Calculated properties

formula & symmetry & system & functional & remark & result & experiment \\
\hline
CaB$_{2}$N$_{2}$H$_{10}$ & C2, monoclinic & - & r²SCAN+rVV10 & - & gap slope with pressure -31.7 meV/GPa; calculated gap slope with log volume 0.67 eV; calculated least direct gap slope with log volume -0.48 eV; hydrostatic bulk modulus 21.3 GPa & - \\
RuSbAs & Pmn2$_{1}$, orthorhombic & - & DFT (r2SCAN) & signs depend on the cell's orientation & Pockels coefficient (r13) -1.95 pm/V; Pockels coefficient (r33) -1.89 pm/V; Pockels coefficient (r51) -0.98 pm/V; Pockels coefficient (r23) -0.98 pm/V; Pockels coefficient (r42) -0.43 pm/V & - \\
YVSi & P4/nmm, tetragonal & - & DFT (r2SCAN) & metallic, and in good metals electrons carry most of the heat & bulk over shear modulus 1.71; longitudinal sound speed 6.08 km/s; transverse sound speed 3.49 km/s; mean sound speed 3.87 km/s; Debye temperature 432 K; minimum lattice thermal conductivity 1.0 W/(m K) & - \\
Cr$_{3}$Fe & Cmmm, orthorhombic & - & DFT (r2SCAN) & - & resistivity times mean free path along worst axis 44.1 ×10⁻¹⁶ Ω m² & - \\
Ru$_{6}$Co$_{4}$CuNi & P3m1, trigonal & - & hybrid DFT (HSE06) & - & density of states within about 0.4 eV of the Fermi level 0.458 states/eV per atom; spin polarisation near the Fermi level -4.44 %; largest spin moment on one atom 2.240 μB & - \\
K$_{2}$GeAs$_{2}$ & Ibam, orthorhombic & - & r²SCAN with spin–orbit coupling & - & r2SCAN gap with the coupling 1.13 eV & - \\
RbHg2MnCl8 & P-1 & - & r²SCAN+U+rVV10 & - & energy above hull 45 meV/atom; density 4.40 g/cm³; formation energy with spin-orbit coupling -1.168 eV/atom & - \\
paraelectric LiNbO$_{3}$ & R$\bar{3}$c, rhombohedral & - & SevenNet-l3i5 (machine-learned potential) & - & energy of formation -2.45 eV/atom & LiNbO3 (hexagonal, R3c): formation enthalpy -1365.2 kJ/mol (298 K) \\
HfZr$_{3}$O$_{8}$ & P1, triclinic & - & DFT (r2SCAN) & - & electrons per atom (filled shells, Hf 5d) 1.6; band centre from the valence band top (filled shells, Hf 5d) -3.38 eV; electrons per atom (filled shells, Zr 4d) 1.7; band centre from the valence band top (filled shells, Zr 4d) -3.33 eV; electrons per atom (filled shells, O 2p) 4.9; band centre from the valence band top (filled shells, O 2p) -2.33 eV & - \\
Pd2ZrO6 & P-31m & - & DFT (r2SCAN) & - & elastic constant (C11) 354 GPa; elastic constant (C12) 172 GPa; elastic constant (C13) 175 GPa; elastic constant (C33) 239 GPa; elastic constant (C44) 132 GPa; elastic constant (C15) -0.3 GPa & - \\
CsPt(HF$_{2}$)F$_{4}$ & C2, monoclinic & - & DFT (r2SCAN) & - & mean Bader basin volume (Cs) 35.3 Å³; mean Bader basin volume (Pt) 12.6 Å³; mean Bader basin volume (H) 0.9 Å³; mean Bader basin volume (F) 15.8 Å³ & - \\
beta-CoAl & - & +3% (111) biaxial strain & AM05 & - & lowest optical phonon at the zone centre (negative if imaginary) 297.9 cm⁻¹ & - \\
Yb$_{2}$ScSbO$_{6}$ & P2$_{1}$/c, monoclinic & - & DFT (r2SCAN) & - & energy of formation -2.92 eV/atom & - \\
Ag8SeF6 & R-3 & - & DFT (r2SCAN) & - & hydrostatic bulk modulus 67.3 GPa & - \\
Nb$_{3}$Au$_{2}$ & I4/mmm, tetragonal & (001) in-plane biaxial strain of +2.4%, no out-of-plane cell relaxation & DFT (r2SCAN) & without LO-TO splitting & top optical phonon 233 cm-1 & - \\
NiMn$_{5}$O$_{12}$ & C2/m, monoclinic & - & r²SCAN+U+rVV10 and HSE06 & - & strongest infrared line 479 cm-1; strongest infrared line's intensity 5162 km/mol; total infrared intensity 17933 km/mol; highest polar longitudinal frequency 717 cm-1 & - \\